1. monoclinic Ti3La2O9 (space group C2/m): r2SCAN meta-GGA elastic constant (C44) 88.8 GPa, elastic constant (C55) 88.5 GPa, elastic constant (C66) 114 GPa, elastic constant (C15) 2.2 GPa, elastic constant (C25) 1.7 GPa, elastic constant (C35) -0.8 GPa
2. monoclinic SnPdSe4 (space group C2/m), neutral Sn vacancy (V_Sn), 36-atom supercell: HSE06+D3(BJ) theoretical widest gap near the Fermi level 0.480 eV, theoretical gap between filled and empty levels 0.480 eV
3. orthorhombic GaNi5P2 (space group Immm): r2SCAN meta-GGA mean Bader basin volume (Ni) 10.8 Å³, mean Bader basin volume (Ga) 13.0 Å³, mean Bader basin volume (P) 13.5 Å³
4. orthorhombic AgSc3C (space group Imma): r2SCAN meta-GGA density 4.64 g/cm³
5. monoclinic InSe (space group C2/m), As on Se's site: r2SCAN+rVV10 with HSE06 band edges transition level above valence band (+1/-1) 0.24 eV, transition level below conduction band (+1/-1) 1.34 eV
6. cubic Ni20Sc3B6 (space group Fm-3m): r2SCAN meta-GGA rms displacement along one axis at 0 K (Sc) 0.042 Å, rms displacement along one axis at 0 K (Ni) 0.039 Å, rms displacement along one axis at 0 K (B) 0.059 Å
7. orthorhombic CsOH (space group Pnma), N on the O site (N_O): r2SCAN with HSE06 band edges zero phonon line (hole capture at charge -1) 3.46 eV, relaxation energy (hole capture at charge -1) 0.85 eV, mean phonon energy (hole capture at charge -1) 74 meV, classical barrier to nonradiative capture (hole capture at charge -1) 2.00 eV, emission peak if radiative (hole capture at charge -1) 2.61 eV
8. α-MnF4: the RPA on the spins' coupling (on r2SCAN+U's orbitals) (remark: too small to rank the orders) lead of parallel spins by the RPA -5 meV per magnetic atom
9. trigonal AlBi3Si6O18 (space group P3): r2SCANh theoretical least direct gap 5.21 eV, theoretical band gap with spin-orbit coupling 5.04 eV, density 4.84 g/cm³, energy above competing phases 85 meV/atom
10. CsRbPbCl4 (space group I4mm): r2SCAN+rVV10 volume 37.4 Å³ per atom
11. monoclinic NiCo5 (space group Cm): r2SCAN meta-GGA magnetisation 1.77 T, spin polarisation at Fermi level -68 %
12. triclinic InZn4AsSe4 (space group P1): HSE06 hybrid DFT theoretical band gap 1.80 eV
13. orthorhombic ordered CuSb0.5As0.5 (space group Amm2): r2SCAN meta-GGA (remark: metallic, and in good metals electrons carry most of the heat) bulk over shear modulus 3.50, longitudinal sound speed 3.87 km/s, transverse sound speed 1.76 km/s, mean sound speed 1.99 km/s, Debye temperature 221 K, minimum lattice thermal conductivity 0.57 W/(m K)
14. Cd3BeTe4 (space group P-43m): r2SCAN+rVV10 and r2SCAN electron Frohlich coupling 0.337, electron polaron binding 7.7 meV, electron polaron mass 0.14 m_e, hole Frohlich coupling 0.879, hole polaron binding 20 meV, hole polaron mass 1.1 m_e
15. tetragonal BiIn2Ni4Ti4Sb (space group I-4), under biaxial strain of -1.5% in the (001) plane: HSEsol lowest optical phonon at the zone centre (negative if imaginary) 96.70 cm⁻¹
16. orthorhombic ZnCaBaSb2 (space group Cmc2_1): r2SCAN+rVV10 energy above hull 0.0 meV/atom, cohesive energy 3.39 eV/atom, density 5.19 g/cm³, formation energy with spin-orbit coupling -1.043 eV/atom
17. Sr4As2O (space group I4/mmm), C on As's site, in the growth that favours it most: r2SCAN+rVV10 with HSE06 band edges formation energy with Fermi level at valence band top (charge +1) 2.15 eV, formation energy with Fermi level at valence band top (charge 0) 2.58 eV, formation energy with Fermi level at valence band top (charge -1) 3.69 eV
18. rhombohedral AlMgPSe (space group R3m): DFT (PBEsol) lowest optical phonon at the zone centre (negative if imaginary) 70.44 cm⁻¹
19. tetragonal BiBa2 (space group I4/mmm): r2SCAN+rVV10 elastic constant (C11) 43.7 GPa, elastic constant (C12) 8.2 GPa, elastic constant (C13) 14.9 GPa, elastic constant (C33) 64.5 GPa, elastic constant (C44) 11.8 GPa, elastic constant (C66) 19.0 GPa
20. tetragonal CuSrSeF (space group P4/nmm), O on the F site (O_F): r2SCAN with HSE06 band edges transition level above valence band (0/-1) 0.11 eV, transition level below conduction band (0/-1) 2.38 eV
21. orthorhombic MgCaGe (space group Pnma): r2SCAN with spin–orbit coupling (remark: The undoped crystal's own electrons and holes change the coefficient by 10 μV/K or more up to 10¹⁸ per cm³ at 300 K, up to 10¹⁹ at 600 K and up to 10²⁰ at 900 K, and the second set's often at heavier doping and lower temperature too. Those values, of which some even have their sign reversed, hang on the gap, and on giving electrons and holes the same relaxation time. r2SCAN usually makes a gap too narrow. HSE06 gives these bands a gap of 0.27 eV) undoped Seebeck coefficient with scattering by density of states (300 K) 275 μV/K, undoped Seebeck coefficient with scattering by density of states (600 K) 140 μV/K, undoped Seebeck coefficient with scattering by density of states (900 K) 94 μV/K
22. monoclinic PuCu2Br6 (space group P2_1/c): r2SCAN+rVV10 site moments (Cu) -0.13 μB, site moments (Pu) 4.27 μB
23. orthorhombic Ag5Mg7Ba (space group Imm2): r2SCAN meta-GGA states at the Fermi level 0.45 per eV per atom
24. Ba3Ag2Zn2P4 (space group P-3m1), holes: r2SCAN with spin–orbit coupling (remark: The undoped crystal's own electrons and holes change the coefficient by 10 μV/K or more up to 10²⁰ per cm³ at 300 K, up to 10²⁰ at 600 K and up to 10²⁰ at 900 K, and the second set's often at heavier doping and lower temperature too. Those values hang on the overlap, and on giving electrons and holes the same relaxation time. r2SCAN can close a real gap) Seebeck coefficient at 900 K (doping 1e+20 per cm³) 35 μV/K, Seebeck coefficient at 900 K (doping 1e+21 per cm³) 57 μV/K